First-principles data

| Formula | Symmetry | Functional | Electronic permittivity with the gap widened to HSE06's | Static permittivity with the gap widened to HSE06's |
|---|---|---|---|---|
| 2H-tin disulfide | - | PBEsol, with the gap widened to HSE06's | 7.1 | 13.7 |
| BaO$_3$ | Aea2, No. 41 | PBEsol, with the gap widened to HSE06's | 2.8 | 10.0 |